Ca2In2Ga (space group C2/m) by r2SCAN → interband part of Im ε(ω) at a photon energy of 3 eV 13, interband part of Im ε(ω) at a photon energy of 5 eV 4.8
Al6 Mo1 Zr1 (space group P4/mmm) by r2SCAN → interband part of Im ε(ω) at a photon energy of 3 eV 26, interband part of Im ε(ω) at a photon energy of 5 eV 15
ordered ZnGa$_{0.25}$Al$_{1.75}$ (space group P$\bar{3}$m1) by r2SCAN → interband part of Im ε(ω) at a photon energy of 0.5 eV 209, interband part of Im ε(ω) at a photon energy of 0.75 eV 79, interband part of Im ε(ω) at a photon energy of 1 eV 48, interband part of Im ε(ω) at a photon energy of 1.25 eV 39, interband part of Im ε(ω) at a photon energy of 1.5 eV 33, interband part of Im ε(ω) at a photon energy of 2 eV 28
Ge4 Ir3 Pd1 (space group Pm) by r2SCAN → interband part of Im ε(ω) at a photon energy of 0.5 eV 26, interband part of Im ε(ω) at a photon energy of 0.75 eV 14, interband part of Im ε(ω) at a photon energy of 1 eV 10, interband part of Im ε(ω) at a photon energy of 1.25 eV 13, interband part of Im ε(ω) at a photon energy of 1.5 eV 16, interband part of Im ε(ω) at a photon energy of 2 eV 15
Bi1 Sc1 Sr1 (space group I4/mmm) by r2SCAN+rVV10 → interband part of Im ε(ω) at a photon energy of 3 eV 12, interband part of Im ε(ω) at a photon energy of 5 eV 7.4
As1 C2 In1 Sc4 (space group P$\bar{6}$m2) by r2SCAN → interband part of Im ε(ω) at a photon energy of 3 eV 8.2, interband part of Im ε(ω) at a photon energy of 5 eV 7.9
Ni4 Sc1 Ti1 (space group F$\bar{4}$3m) by r2SCAN → interband part of Im ε(ω) at a photon energy of 0.5 eV 107, interband part of Im ε(ω) at a photon energy of 0.75 eV 57, interband part of Im ε(ω) at a photon energy of 1 eV 47, interband part of Im ε(ω) at a photon energy of 1.25 eV 71, interband part of Im ε(ω) at a photon energy of 1.5 eV 54, interband part of Im ε(ω) at a photon energy of 2 eV 19
PdBiSb (space group P213) by r2SCAN → interband part of Im ε(ω) at a photon energy of 3 eV 14, interband part of Im ε(ω) at a photon energy of 5 eV 4.6
Co3 Sc1 Si7 (space group R$\bar{3}$c) by r2SCAN → interband part of Im ε(ω) at a photon energy of 0.5 eV 9.4, interband part of Im ε(ω) at a photon energy of 0.75 eV 13, interband part of Im ε(ω) at a photon energy of 1 eV 25, interband part of Im ε(ω) at a photon energy of 1.25 eV 25, interband part of Im ε(ω) at a photon energy of 1.5 eV 19, interband part of Im ε(ω) at a photon energy of 2 eV 27
La2 Mg1 Pd4 Zn3 (space group P$\bar{4}$m2) by r2SCAN → interband part of Im ε(ω) at a photon energy of 3 eV 8.0, interband part of Im ε(ω) at a photon energy of 5 eV 4.4
C1 N1 Ta6 (space group P$\bar{3}$1c) by r2SCAN → interband part of Im ε(ω) at a photon energy of 3 eV 18, interband part of Im ε(ω) at a photon energy of 5 eV 9.8
La1 N2 Ta1 (space group Pnma) by r2SCAN → interband part of Im ε(ω) at a photon energy of 3 eV 7.7, interband part of Im ε(ω) at a photon energy of 5 eV 6.4
FeCoZnGe (space group I-4m2) by r2SCAN → interband part of Im ε(ω) at a photon energy of 3 eV 14, interband part of Im ε(ω) at a photon energy of 5 eV 12
Hf2TiPd (space group P4/mmm) by r2SCAN → interband part of Im ε(ω) at a photon energy of 3 eV 9.9, interband part of Im ε(ω) at a photon energy of 5 eV 10
Eu1 F6 Mo1 (space group R$\bar{3}$) by r2SCAN+U → interband part of Im ε(ω) at a photon energy of 0.5 eV 3.4, interband part of Im ε(ω) at a photon energy of 0.75 eV 0.56, interband part of Im ε(ω) at a photon energy of 1 eV 0.24, interband part of Im ε(ω) at a photon energy of 1.25 eV 0.01, interband part of Im ε(ω) at a photon energy of 1.5 eV 0.06, interband part of Im ε(ω) at a photon energy of 2 eV 0.00
La2MgZn3In4 (space group P-4m2) by r2SCAN → interband part of Im ε(ω) at a photon energy of 0.5 eV 36, interband part of Im ε(ω) at a photon energy of 0.75 eV 35, interband part of Im ε(ω) at a photon energy of 1 eV 33, interband part of Im ε(ω) at a photon energy of 1.25 eV 32, interband part of Im ε(ω) at a photon energy of 1.5 eV 28, interband part of Im ε(ω) at a photon energy of 2 eV 22